Calculated properties

CsAgNpS3 [Cmcm, #63] by r2SCAN+rVV10 => constant-volume heat capacity at 50 K 56.4 J/(mol K), constant-volume heat capacity at 100 K 98.4 J/(mol K), constant-volume heat capacity at 200 K 131.4 J/(mol K), constant-volume heat capacity at 298 K 141.0 J/(mol K), constant-volume heat capacity at 600 K 147.6 J/(mol K), constant-volume heat capacity at 1000 K 148.8 J/(mol K)
Ca3Ge3Mo2O12 [Ia-3d, #230] by r2SCAN+U => constant-volume heat capacity at 50 K 40 J/(mol K), constant-volume heat capacity at 100 K 144 J/(mol K), constant-volume heat capacity at 200 K 294 J/(mol K), constant-volume heat capacity at 298 K 374 J/(mol K), constant-volume heat capacity at 600 K 458 J/(mol K), constant-volume heat capacity at 1000 K 484 J/(mol K)
Y3NiAlS7 [P6_3, #173] by r2SCAN meta-GGA => constant-volume heat capacity at 50 K 59 J/(mol K), constant-volume heat capacity at 100 K 154 J/(mol K), constant-volume heat capacity at 200 K 240 J/(mol K), constant-volume heat capacity at 298 K 269 J/(mol K), constant-volume heat capacity at 600 K 292 J/(mol K), constant-volume heat capacity at 1000 K 296 J/(mol K)
SmAsO4 [I41/a] by r2SCAN meta-GGA => constant-volume heat capacity at 50 K 16.2 J/(mol K), constant-volume heat capacity at 100 K 46.2 J/(mol K), constant-volume heat capacity at 200 K 87.0 J/(mol K), constant-volume heat capacity at 298 K 109.8 J/(mol K), constant-volume heat capacity at 600 K 136.2 J/(mol K), constant-volume heat capacity at 1000 K 144.6 J/(mol K)